DFT results

hexagonal ZrP [P63/mmc] was studied in PBEsol, quasi-harmonic to first order, where its linear thermal expansivity α averaged from 300 K to 1000 K using the PBEsol functional equals 7.8 ×10⁻⁶ K⁻¹, its α$_{L}$ (directional mean, 300 K, PBEsol) equals 7.0 ×10⁻⁶ K⁻¹ and its thermodynamic Gruneisen parameter γ$_{th}$ from PBEsol at room temperature equals 1.50.

Within r2SCAN+U, Mg3 Ni4 O8 [R$\bar{3}$m] is found to have a ρ of 5.03 g cm⁻³ and an E$_{compound}$ − E$_{competing}$ phases of 1 meV atom⁻¹.

Within HSE06@PBE, Br2 Mg1 [P$\bar{3}$m1] (on the lattice of MgCl2) is found to have a theoretical energy gap of 5.97 eV.

Within PBEsol on HSE06 bands + SOC, C1 Ge1 [R$\bar{3}$m] (+1.2% biaxial strain in the (0001) plane) (remark: doubtful) is found to have a 300 K electron mobility, perpendicular to the plane of strain of 467.9 cm² V⁻¹ s⁻¹, a hole mobility at room temperature averaged over x, y and z of 548.4 cm² V⁻¹ s⁻¹, a μ$_{h}$ (strain-plane average, 300 K) of 765.5 cm² V⁻¹ s⁻¹ and an out-of-plane hole mobility at room temperature (normal to the strain plane) of 114.2 cm² V⁻¹ s⁻¹.